First-principles data

La6Sn3O2 (I4/mmm, tetragonal); r²SCAN+rVV10; volume of the unit cell 635.1 Å³; number of atoms in the cell 22
La2NiAs2 (I4/mmm, tetragonal); PBEsol; volume of the unit cell 254.0 Å³; number of atoms in the cell 10
Cs2AgCuBrCl5 (Fmm2, orthorhombic); PBEsol; volume of the unit cell (40 atoms) 1074 Å³
Ag4Au4Al (Cm, monoclinic); PBEsol; volume of the unit cell 298.6 Å³; number of formula units Z 2; volume per atom 16.59 Å³
BaCaNi2Si2 (P4mm); HSE06; volume of the unit cell 140.0 Å³; number of formula units Z 1; volume per atom 23.34 Å³
LaCu6 (Pnma); r2SCAN; volume of the unit cell 416.9 Å³; number of formula units Z 4
Ca2CoNi3P4 (P-4m2, tetragonal); PET-OMat-S (machine-learned potential); volume of the unit cell 144.6 Å³; number of formula units Z 1
Co6NiRuSi16 (Fm-3m, cubic); GFN1-xTB (tight binding); volume of the unit cell (96 atoms) 1358 Å³
HgAl2SnP4 (I-4, tetragonal); HSE06; volume of the unit cell 362.4 Å³; number of formula units Z 2
Nb2SiN (P4/mmm, tetragonal); PBE; volume of the unit cell 56.02 Å³; number of atoms in the cell 4
CrMnB4 (Pmmm, orthorhombic); PET-OMat-S (machine-learned potential) (remark: not the ground state); volume of the unit cell 45.38 Å³; number of formula units Z 1
Ni2RhPt (I-4m2, tetragonal); r2SCAN; volume of the unit cell (Z = 2) 102.2 Å³
NbCu2Ga (P4/mmm, tetragonal); PBEsol; volume of the unit cell 54.83 Å³; number of formula units Z 1
Hg3S2Se (Cc, monoclinic); r²SCAN+D3(BJ)-ATM; volume of the unit cell (24 atoms) 644.0 Å³
Ba2ThSnO6 (C2/m, monoclinic); r²SCAN+rVV10; volume of the unit cell 321.2 Å³; number of formula units Z 2
TaMn (Cmmm, orthorhombic); PBE; volume of the unit cell (Z = 2) 58.86 Å³